Ti2CO in P-3m1, on the lattice of Ti2CN by PBEsol+DMFT => electronic specific-heat coefficient γ 6.480 mJ/(mol K²)
HfMoS₃Te in P3m1, +0.8% (0001) biaxial strain by PBEsol+DMFT => electronic specific-heat coefficient γ 5.046 mJ/(mol K²)
WV3S8 in P-6m2, on the lattice of WMo3S8 by PBEsol+DMFT => electronic specific-heat coefficient γ 35.71 mJ/(mol K²)
AgCu₂Ni₃ in P3m1 by PBEsol+DMFT => electronic specific-heat coefficient γ 46.452 mJ/(mol K²)
Hf4Ti2SiGe3 in Amm2 by PBEsol+DMFT => electronic specific-heat coefficient γ 22.19 mJ/(mol K²)
PtRu in P4/mmm by PBEsol+DMFT => electronic specific-heat coefficient γ 7.162 mJ/(mol K²)
IrNiO₄, (001) film, with a thickness of about 10 Å, orientation given in the ordered crystal's own axes by PBEsol+DMFT => electronic specific-heat coefficient γ 23.574 mJ/(mol K²)
AuHf₂Ni₂ in P4/mbm by PBEsol+DMFT => electronic specific-heat coefficient γ 6.230 mJ/(mol K²)
GaNb in P2₁/m by PBEsol+DMFT => electronic specific-heat coefficient γ 1.280 mJ/(mol K²)
CoIr₂Mo in Ama2 by PBEsol+DMFT => electronic specific-heat coefficient γ 11.632 mJ/(mol K²)
Sc2NbZn in P4/mmm, (110) surface, 6.5 Å film by PBEsol+DMFT => electronic specific-heat coefficient γ 10.412 mJ/(mol K²)
B₆CrV₂ in P6/mmm by PBEsol+DMFT => electronic specific-heat coefficient γ 16.515 mJ/(mol K²)